The (101) facet of CaMn2P2 (space group I4/mmm) (terminated by P over Mn) was studied in r2SCAN meta-GGA, where its surface formation energy equals 0.9 J m-2.

The (001) facet of Ga16PtSe16Sr7Te16 (space group P2) was studied in r2SCAN meta-GGA, where its surface formation energy equals 0.4 J m-2.

The (0001) facet of ScSiTe3 (space group R-3) was studied in r2SCAN+rVV10, where its surface formation energy equals 0.1 J m-2.

Within r2SCAN+SOC, the (11-20) facet of AlBa2Zn (space group R3m) (4.5 Å thin film) is found to have a surface formation energy of 0.5 J m-2.